Calculated properties

Mn₂SnV₃(PO₄)₆ (P1) by r²SCAN+U => elastic constant (C11) 205 GPa, elastic constant (C12) 107 GPa, elastic constant (C13) 105 GPa, elastic constant (C22) 220 GPa, elastic constant (C23) 108 GPa, elastic constant (C33) 228 GPa